Computed values

[r2SCAN] Cs4P4Pb3S15 (#1): unit cell volume (Z = 1) = 806.5 Å³
[r2SCAN] AuCu4 (#139): unit cell volume = 127.7 Å³, number of formula units Z = 2, volume per atom = 12.77 Å³
[PBEsol] BiLaO4 (#15): unit cell volume (24 atoms) = 351.7 Å³, volume per atom = 14.65 Å³
[r2SCAN+U] KO12Pb4V3 (#173): cell volume V (Z = 2) = 660.0 Å³
[HISS] Cd2MgO6Zn3 (#146): unit cell volume (hexagonal axes, 36 atoms) = 468.6 Å³
[PBEsol] GaSb3SnZn (#44): cell volume V (12 atoms) = 363.5 Å³
[r2SCAN] HgS2O7 (P21/c): cell volume V (Z = 4) = 563.6 Å³
[r2SCAN] CaGeMg (#62): unit cell volume (Z = 4) = 277.3 Å³
[WC] AgInZr2 (#123): volume of the unit cell (4 atoms) = 80.67 Å³
[vdW-DF-cx] cubic perovskite CuLaO3: conventional cell volume (Z = 1) = 56.74 Å³, volume per atom = 11.35 Å³
[HSE06] NZr3 (#182): conventional cell volume = 145.1 Å³, number of formula units Z = 2
[PBEsol] rock-salt YbS (Fm-3m): cell volume = 162.7 Å³, number of formula units Z = 4
[PBE] carbon dioxide (#136): cell volume = 62.63 Å³, number of atoms in the cell = 6
[r2SCAN] zincospiroffite (O8Te3Zn2): conventional cell volume (Z = 4) = 768.6 Å³
[SevenNet-l3i5 (machine-learned potential)] Cu6Ir (#166): unit cell volume (hexagonal axes, Z = 3) = 261.3 Å³
[r2SCAN+rVV10] BiCdKO4 (#11): cell volume = 239.5 Å³, number of atoms in the cell = 14, volume per atom = 17.11 Å³
[HSE06] CdHfO3 (Pnma): unit-cell volume (Z = 4) = 249.2 Å³
[r2SCAN+rVV10] HfPbS4Tl2 (#15): cell volume V = 807.4 Å³, number of formula units Z = 4, volume per atom = 25.23 Å³
[r2SCAN] ordered AlAs0.5P0.5 (#123): volume of the unit cell = 68.41 Å³, number of atoms in the cell = 4, volume per atom = 17.10 Å³
[r2SCAN] stannite-type Cu2GeHgS4: conventional cell volume (Z = 2) = 318.5 Å³
[PBEsol] IrCuAl2 (P63mc): conventional cell volume = 115.5 Å³, number of atoms in the cell = 8, volume per atom = 14.44 Å³
[EAM (force field)] CuNi (#12): unit cell volume = 91.96 Å³, number of atoms in the cell = 8
[PBE] Cs2O (R-3m): unit cell volume (hexagonal axes) = 353.2 Å³, number of atoms in the cell = 9
[SevenNet-0 (machine-learned potential)] O6PbSr2Zr (#123): cell volume (10 atoms) = 152.2 Å³